DFT results

- Cd<sub>4</sub>MnSe<sub>2</sub>Te<sub>3</sub> (No. 44): HISS (remark: not the ground state) magnetic moment 5.0 μB per formula unit
- cesium uranium tantalum oxide CsUTaO<sub>6</sub> (No. 62): r2SCAN magnetic moment 0.00 μB per formula unit
- NaSnFe2F9 (C2/c): PBE+U net magnetic moment 0.00 μB/formula unit
- Mn-Ni-Al compound MnNiAl<sub>2</sub> (No. 123): LDA total spin moment per formula unit 1.96 μB
- KAuCl2 (No. 140): r²SCAN+rVV10 total magnetic moment 0.00 μB per formula unit
- rubidium plutonium oxide Rb<sub>6</sub>PuO<sub>6</sub> (No. 148): r²SCAN+U magnetic moment per formula unit 2.00 μB
- Mn-Fe-Pb compound MnFe<sub>2</sub>Pb<sub>3</sub> (No. 65): BEEF-vdW (remark: another spin order may be lower) total magnetic moment per formula unit 7.91 μB
- Lu-Cu-In compound LuCuIn (No. 189): r2SCAN net magnetic moment per formula unit 0.00 μB
- alpha″-Fe<sub>8</sub>N: r²SCAN+SOC total magnetic moment 20.50 μB/formula unit
- yttrium tantalum nitride Y<sub>3</sub>TaN<sub>4</sub> (No. 65): r²SCAN+rVV10 total spin moment 0.00 μB/formula unit
- CoNiAl2 (P4/mmm): r2SCAN magnetic moment per formula unit 0.73 μB
- platinum indium telluride PtInTe (No. 61): r²SCAN+rVV10 total spin moment per formula unit 0.00 μB
- indium chromium oxide In<sub>2</sub>Cr<sub>2</sub>O<sub>7</sub> (No. 82): r²SCAN+U net magnetic moment 4.00 μB per formula unit
- dicobalt germanide (No. 189): r²SCAN+rVV10 (remark: another spin order may be lower) magnetic moment per formula unit 2.41 μB
- lithium scandium oxide LiSc<sub>2</sub>O (No. 166): r2SCAN magnetic moment 0.00 μB per formula unit
- Mg17AgAl11 (Cm): r2SCAN net magnetic moment 0.00 μB/formula unit
- Li2CuCr2O8 (P-1): r2SCAN total magnetic moment per formula unit 0.00 μB
- neodymium gold zinc silicide Nd<sub>2</sub>AuZnSi<sub>2</sub> (No. 187): optB88-vdW+U+SOC (remark: another spin order may be lower) total spin moment 6.71 μB/formula unit
- zinc tin sulfide Zn<sub>2</sub>SnS<sub>3</sub> (No. 62): r2SCAN total magnetic moment per formula unit 0.00 μB
- GdScCu2O2Te2 (P4mm): HSE06 (remark: another spin order may be lower) magnetic moment 7.00 μB per formula unit
- Fe-Co-Ga compound Fe<sub>3</sub>Co<sub>4</sub>Ga (No. 123): r2SCAN net moment per formula unit 14.93 μB
- titanium platinum beryllium silicide TiPt<sub>7</sub>BeSi (No. 107): r2SCAN net magnetic moment 0.00 μB/formula unit
- SnBr2 (Pnma): optB86b-vdW net moment 0.00 μB/formula unit
- strontium manganese phosphide SrMn<sub>2</sub>P<sub>2</sub> (No. 164): r2SCAN (remark: doubtful: it relaxed to a cell whose proportions differ from the given one's by over 8%; other calculations of this phase find no net moment) net moment per formula unit 9.78 μB